{"formula": "rhombohedral manganese bismuth telluride (Bi2MnTe4)", "sg": "R-3m", "xc": "r2SCAN+rVV10", "linear strain along a (%) per 1% increase in volume": 0.20, "percentage change in lattice constant c for a volume change of 1%": 0.60}
{"formula": "tetragonal MnRh2Sb", "xc": "r2SCAN meta-GGA", "linear strain along a (%) per 1% increase in volume": 0.37, "percentage change in lattice constant c for a volume change of 1%": 0.26}
{"formula": "tetragonal yttrium disilicide", "xc": "r2SCAN meta-GGA", "remark": "In frozen waves, with the same functional and other k-points, the mode nearest to the one at 298 cm⁻¹ lies at 273, so that frequency is doubtful", "linear strain along a (%) per 1% increase in volume": 0.37, "percentage change in lattice constant c for a volume change of 1%": 0.25}
{"formula": "SrNiSi2O6", "sg": "C2/c", "xc": "r2SCAN+U", "linear strain along a (%) per 1% increase in volume": 0.35, "Δb/b (%) per 1% ΔV/V": 0.38, "percentage change in lattice constant c for a volume change of 1%": 0.31}
{"formula": "orthorhombic Cu2La2O5", "sg": "Pbam", "xc": "r2SCAN meta-GGA", "linear strain along a (%) per 1% increase in volume": 0.42, "Δb/b (%) per 1% ΔV/V": 0.33, "percentage change in lattice constant c for a volume change of 1%": 0.25}
{"formula": "orthorhombic Sc3As2", "sg": "Pnma", "xc": "r2SCAN meta-GGA", "linear strain along a (%) per 1% increase in volume": 0.42, "Δb/b (%) per 1% ΔV/V": 0.27, "percentage change in lattice constant c for a volume change of 1%": 0.30}
{"formula": "ScRh6P4", "sg": "P-6", "xc": "r2SCAN meta-GGA", "linear strain along a (%) per 1% increase in volume": 0.24, "percentage change in lattice constant c for a volume change of 1%": 0.51}
{"formula": "olivine-type SnCa2S4", "xc": "r2SCAN+rVV10", "linear strain along a (%) per 1% increase in volume": 0.46, "Δb/b (%) per 1% ΔV/V": 0.35, "percentage change in lattice constant c for a volume change of 1%": 0.19}